AgSb2Sn2 [#12] / r²SCAN+rVV10 / main component V_zz of the EFG tensor at Ag -0.22 ×10²¹ V/m² / quadrupole asymmetry parameter for silver 0.06 / main component V_zz of the EFG tensor at Sn 4.07 ×10²¹ V/m² / quadrupole asymmetry parameter for tin 0.04 / main component V_zz of the EFG tensor at Sb 0.83 ×10²¹ V/m² / quadrupole asymmetry parameter for antimony 0.87
Pd3Pt4In [C2/m] / r2SCAN meta-GGA / main component V_zz of the EFG tensor at In -1.10 ×10²¹ V/m² / quadrupole asymmetry parameter for indium 0.05 / abs(C_Q) for In 20.6 MHz / highest-frequency In NQR line 3.43 MHz
AgNb3 [#65] / r2SCAN meta-GGA / main component V_zz of the EFG tensor at Ag -5.30 ×10²¹ V/m² / quadrupole asymmetry parameter for silver 0.93
AlCo6Ge [#123] / r2SCAN meta-GGA / main component V_zz of the EFG tensor at Al -0.01 ×10²¹ V/m² / main component V_zz of the EFG tensor at Ge 0.38 ×10²¹ V/m² / quadrupole asymmetry parameter for germanium 0.00 / abs(C_Q) for Ge 1.80 MHz / highest-frequency Ge NQR line 0.300 MHz
GeS4Se4V4 [#216] / r2SCAN meta-GGA / main component V_zz of the EFG tensor at Ge 0.25 ×10²¹ V/m² / quadrupole asymmetry parameter for germanium 0.00 / abs(C_Q) for Ge 1.17 MHz / highest-frequency Ge NQR line 0.195 MHz / main component V_zz of the EFG tensor at V -2.12 ×10²¹ V/m² / quadrupole asymmetry parameter for vanadium 0.37
KAsF6 [R-3] / r2SCAN meta-GGA / main component V_zz of the EFG tensor at K 0.47 ×10²¹ V/m² / quadrupole asymmetry parameter for potassium 0.00 / abs(C_Q) for K 0.691 MHz / highest-frequency K NQR line 0.345 MHz / main component V_zz of the EFG tensor at As -0.45 ×10²¹ V/m² / quadrupole asymmetry parameter for arsenic 0.00
Ce2Rb3S6Sr [#12] / r²SCAN+rVV10 / main component V_zz of the EFG tensor at Sr 3.79 ×10²¹ V/m² / quadrupole asymmetry parameter for strontium 0.08 / abs(C_Q) for Sr 27.9 MHz / highest-frequency Sr NQR line 4.65 MHz
YRuB [P-6m2] / r2SCAN meta-GGA / main component V_zz of the EFG tensor at B 1.28 ×10²¹ V/m² / quadrupole asymmetry parameter for boron 0.00 / abs(C_Q) for B 1.25 MHz / highest-frequency B NQR line 0.626 MHz
ZrZnGe [I4/mmm] / r2SCAN meta-GGA / main component V_zz of the EFG tensor at Zr -0.37 ×10²¹ V/m² / quadrupole asymmetry parameter for zirconium 0.00 / abs(C_Q) for Zr 1.58 MHz / highest-frequency Zr NQR line 0.474 MHz / main component V_zz of the EFG tensor at Zn 2.66 ×10²¹ V/m² / quadrupole asymmetry parameter for zinc 0.15
KDySiS4 [P21] / r2SCAN meta-GGA / main component V_zz of the EFG tensor at K 0.87 ×10²¹ V/m² / quadrupole asymmetry parameter for potassium 0.42 / abs(C_Q) for K 1.27 MHz / highest-frequency K NQR line 0.653 MHz / main component V_zz of the EFG tensor at Si -1.09 ×10²¹ V/m² / quadrupole asymmetry parameter for silicon 0.61
Nb4Ta5Ti [#123] / r2SCAN meta-GGA / main component V_zz of the EFG tensor at Ti -0.02 ×10²¹ V/m²
Pd5CuIn2 [Pbam] / r2SCAN meta-GGA / main component V_zz of the EFG tensor at Cu -2.35 ×10²¹ V/m² / quadrupole asymmetry parameter for copper 0.64 / abs(C_Q) for Cu 12.5 MHz / highest-frequency Cu NQR line 6.66 MHz / main component V_zz of the EFG tensor at In 1.43 ×10²¹ V/m² / quadrupole asymmetry parameter for indium 0.31